Calculated properties

Q: What does r2SCAN meta-GGA give for a neutral Mn vacancy (VMn) in Ir8Mn in I4/mmm, No. 139 (in the manganese-rich limit)?
A: The formation energy is 3.33 eV.

Task: estimate the r2SCAN+D4 result for a neutral Fr interstitial (Fr_i) in AuFr4Cl3 in Cmmm, No. 65 (vs. pure elements, 32 atoms/cell).
Answer: formation energy 1.50 eV

Q: What does DFT (PBEsol) give for a neutral Y vacancy (VY) (next to 2 Pt and 14 Zn) in Zn9Pt2Y3 in C2/m, No. 12 (vs. pure elements, 28 atoms/cell) (remark: doubtful: it relaxed to a cell whose proportions differ from the given one's by over 8%)?
A: The formation energy is 3.46 eV.

Task: estimate the r2SCAN meta-GGA result for a neutral Pt vacancy (next to 8 Ni and 4 Pt) in Fe2Pt5Ni5 in C2/m (36-atom cell, from the pure elements).
Answer: formation energy 1.64 eV